Calculated properties

Compound  Symmetry  Method  Wavelength (dip in reflectance) [nm]  Reflectance (dip in reflectance) [%]
ZnIrNiSr  R3m  r2SCAN meta-GGA  450  42
PdRhLaP₂  P4/nmm  r2SCAN meta-GGA  490  34